Simulation summary

| Formula | Method | Remark | Result |
|---|---|---|---|
| I4_1/a SrAu2O4(110) on P-4m2 AlInP2(100) [zincblende (110)] | r2SCAN+rVV10 | - | separation work 2.61 J/m2; shortest film–substrate distance 1.56 Å; interfacial dipole 0.286 eV |
| Cd(0001) on SrMoO4(112) (scheelite structure) | r2SCAN+rVV10 | this method failed a lab check: a work of adhesion's change between two substrates | ideal work of separation (W_sep) 0.43 J/m2; adhesion energy Wad (capped at twice the metal's surface energy) 0.43 J/m2; wetting angle 94 ° |
| R3m MoS2(0001) on Fm-3m LaN(100) | r2SCAN+rVV10 | - | separation work 0.713 J/m2; shortest film–substrate distance 3.20 Å; interfacial dipole 1.65 eV |
| F-43m AlAs(110) on Fm-3m HgF2(110) | r2SCAN+rVV10 | - | separation work 3.03 J/m2; shortest film–substrate distance 1.71 Å |
| P6/mmm NbB2(10-11) on R-3c InF3(10-14) | r2SCAN+rVV10 | this method failed a lab check: work of separation | separation work 1.37 J/m2 |
| Fm-3m TiN(100) on P4/nmm CaHI(001) | r2SCAN+rVV10 | this method failed a lab check: work of separation | separation work 0.339 J/m2 |
| Im-3m W(100) on Fm-3m NdTe(100) | r2SCAN+rVV10 | - | separation work 2.93 J/m2; shortest film–substrate distance 2.89 Å; contact potential across the interface 1.39 eV |
| R-3m BaSiF6(11-20) on R-3m Bi2Se3(0001) | r2SCAN+rVV10 | - | separation work 0.202 J/m2; shortest film–substrate distance 2.89 Å; interfacial dipole 0.0679 eV |
| Fm-3m NaBr(110) on Fm-3m Na2Te(110) | r2SCAN+rVV10 | - | separation work 0.304 J/m2; shortest film–substrate distance 2.95 Å; interfacial dipole 0.110 eV |
| Fm-3m Rh(111) on P2_12_12_1 BaSiO3(001) | r2SCAN+rVV10 | this method failed a lab check: work of separation | separation work 1.01 J/m2 |
| Fm-3m ThP(100) on Pm-3m YPt3(100) | r2SCAN+rVV10 | - | separation work 3.43 J/m2; shortest film–substrate distance 2.53 Å; contact potential across the interface -2.42 eV |
| Im-3m Li(110) on P6/mmm ScB2(10-11) | r2SCAN+rVV10 | - | separation work 1.86 J/m2; shortest film–substrate distance 2.23 Å; contact potential across the interface -0.552 eV |
| Fm-3m Pt(100) on I4/mmm Na4OI2(001), fit 2 | r2SCAN+rVV10 | this method failed a lab check: work of separation | separation work 0.970 J/m2 |
| Immm LiC(011) on C2/c BiVO4(010) | r2SCAN+rVV10 | - | separation work 0.777 J/m2; shortest film–substrate distance 1.89 Å; interfacial dipole -1.25 eV |
| P4_2/mmc PtS(101) on I4/mmm SrO2(001) | r2SCAN+rVV10 | - | separation work 0.682 J/m2; shortest film–substrate distance 2.10 Å; interfacial dipole 2.39 eV |
| I4/mmm In(101) on P4/mbm Nb3B2(110) | r2SCAN+rVV10 | - | separation work 2.94 J/m2; shortest film–substrate distance 2.91 Å; contact potential across the interface -0.773 eV |